Calculated properties

Q: What does hybrid DFT (HSE06) give for Rb2InBiBr5Cl (P1)?
A: The unit cell volume is 404.9 Å³ and the number of atoms in the cell is 10.

Q: What does DFT-LDA give for tin monoxide (F-43m, No. 216)?
A: The unit cell volume is 152.4 Å³, the number of formula units Z is 4 and the volume per atom is 19.05 Å³.

Q: What does DFT (r2SCAN) give for HfZr3VO10 (R3m, No. 160)?
A: The unit cell volume (hexagonal axes, Z = 3) is 471.9 Å³ and the volume per atom is 10.49 Å³.

Q: What does PET-OMat-S (machine-learned potential) give for Mn3Pt (P63/mmc, No. 194)?
A: The unit cell volume is 97.07 Å³ and the number of atoms in the cell is 8.

Task: estimate the DFT (r2SCAN) result for Ti2SnSb (P-6m2).
Answer: unit cell volume 88.88 Å³ and number of atoms in the cell 4

Q: What does r²SCAN+D3(BJ) give for Sc4C2F3 (P-3m1, No. 164)?
A: The unit cell volume is 115.7 Å³ and the number of atoms in the cell is 9.

Q: What does DFT (PBE) give for BaSi3 (P63/mmc, No. 194)?
A: The unit cell volume is 186.9 Å³ and the number of formula units Z is 2.

Task: estimate the r²SCAN+rVV10 result for CsKSb2S4 (C2, No. 5).
Answer: unit cell volume 521.3 Å³ and number of formula units Z 2

Task: estimate the MACE-MPA-0+D3(BJ) (machine-learned potential) result for KGaSnO4 (P63, No. 173).
Answer: unit cell volume (Z = 2) 257.1 Å³

Task: estimate the DFT (r2SCAN) result for CaCuBi (Pnma, No. 62) (remark: doubtful: it relaxed to a cell whose proportions differ from the given one's by over 8%).
Answer: unit cell volume 298.3 Å³ and number of formula units Z 4

Task: estimate the hybrid DFT (HSE06) result for beryllium oxide (Fm-3m, No. 225).
Answer: unit cell volume (8 atoms) 46.87 Å³ and volume per atom 5.859 Å³

Task: estimate the DFT (PBEsol) result for AgNCO (R3m, No. 160).
Answer: unit cell volume (hexagonal axes) 174.9 Å³ and number of atoms in the cell 12

Task: estimate the RPBE result for In2PAs (P-4m2).
Answer: unit cell volume (4 atoms) 117.1 Å³

Q: What does DFT (r2SCAN) give for chromium arsenate (Pnma, No. 62)?
A: The unit cell volume (24 atoms) is 268.8 Å³.

Q: What does r²SCAN+rVV10 give for CuNb2Se4 (Pnnm, No. 58)?
A: The unit cell volume (14 atoms) is 270.2 Å³.

Q: What does r²SCAN+rVV10 give for SrPb4Te5 (Immm, No. 71)?
A: The unit cell volume (20 atoms) is 696.6 Å³ and the volume per atom is 34.83 Å³.

Task: estimate the DFT (PBEsol) result for FeB-type YNi.
Answer: unit cell volume (Z = 4) 154.6 Å³

Task: estimate the DFT (r2SCAN) result for Ti4GaC3 (P63/mmc, No. 194).
Answer: unit cell volume (Z = 2) 190.4 Å³ and volume per atom 11.90 Å³

Task: estimate the DFT (r2SCAN) result for WAlO4 (Cmmm, No. 65).
Answer: unit cell volume 118.8 Å³ and number of atoms in the cell 12

Q: What does DFT (r2SCAN) give for Mg2Si (Fm-3m)?
A: The unit cell volume (Z = 4) is 253.4 Å³ and the volume per atom is 21.11 Å³.

Task: estimate the DFT (PBE) result for AuPS4 (I-4, No. 82).
Answer: unit cell volume 287.8 Å³ and number of atoms in the cell 12

Task: estimate the PET-OMat-S (machine-learned potential) result for LiGeAs (R3m, No. 160).
Answer: unit cell volume (hexagonal axes) 184.1 Å³ and number of atoms in the cell 9

Task: estimate the DFT (PBEsol) result for LaCd2ZnP3 (Cmcm, No. 63).
Answer: unit cell volume (28 atoms) 622.2 Å³

Q: What does DFT (r2SCAN) give for CaPdGa (Pnma, No. 62)?
A: The unit cell volume is 241.0 Å³ and the number of formula units Z is 4.